First-principles data

With MACE-MPA-0 (machine-learned potential), we obtain for rhombohedral K₂ReCl₃Br₃ (R3m, no. 160) a cell volume V (hexagonal axes, Z = 3) of 854.0 Å³ and a volume per atom of 31.63 Å³. Calculations on monoclinic ordered AlP₀.₇₅Sb₀.₂₅ (Cm, no. 8) with GFN1-xTB (tight binding) yield a volume of the unit cell (16 atoms) of 352.7 Å³. Calculations on triclinic C₁₂H₃₂Br₂CuO₁₀ (P-1, no. 2) with r2SCAN+rVV10 yield a unit-cell volume of 505.6 Å³ and a number of atoms in the cell of 57. Calculations on tetragonal NiPdPtAu (P4mm, no. 99) with DFT-r2SCAN yield a unit cell volume of 58.68 Å³, a number of formula units Z of 1 and a volume per atom of 14.67 Å³. With DFT-r2SCAN, we obtain for trigonal SnO₂ (P3₁21, no. 152) a volume of the conventional unit cell of 149.3 Å³ and a number of formula units Z of 3. With DFT-r2SCAN, we obtain for hexagonal Ta₄ZrVN₆ (P-6, no. 174) a cell volume (Z = 1) of 135.3 Å³ and a volume per atom of 11.27 Å³. With DFT-PBEsol, we obtain for Sc5Mn4Pd (P4/mmm) a volume of the conventional unit cell (10 atoms) of 160.4 Å³. With DFT-PBEsol, we obtain for monoclinic ordered HfS₁.₂₅Te₀.₇₅ (Cm, no. 8) a unit cell volume (24 atoms) of 596.5 Å³. Calculations on rhombohedral Be₄BPS₄ (R3m, no. 160) with DFT-r2SCAN yield a unit cell volume (hexagonal axes) of 415.2 Å³ and a number of atoms in the cell of 30. With HISS, we obtain for tetragonal Y₆Cu₂AlIn₃ (I4mm, no. 107) a unit cell volume of 583.0 Å³, a number of formula units Z of 2 and a volume per atom of 24.29 Å³. Calculations on orthorhombic Zr₄CN₃ (Pmmm, no. 47) with DFT-PBEsol yield a unit cell volume of 96.22 Å³ and a number of atoms in the cell of 8. Calculations on cubic Ti₄Ir₇Ge₆ (Im-3m, no. 229) with DFT-PBEsol yield a conventional cell volume of 508.5 Å³ and a number of formula units Z of 2. Calculations on monoclinic BaS₂ (C2/c, no. 15) with DFT-PBEsol yield a conventional cell volume (Z = 4) of 338.9 Å³ and a volume per atom of 28.24 Å³. With DFT-PBEsol, we obtain for hexagonal CsVCl₃ (P6₃/mmc, no. 194) a cell volume V (Z = 2) of 256.6 Å³. Calculations on La2PtCuC (P4/mmm) with HISS yield a volume of the conventional unit cell (Z = 1) of 111.6 Å³. Calculations on beta-As2Te3 (R-3m) with PET-MAD-S 1.6+D3(BJ) (machine-learned potential) yield a conventional cell volume (hexagonal axes) of 424.9 Å³ and a number of formula units Z of 3.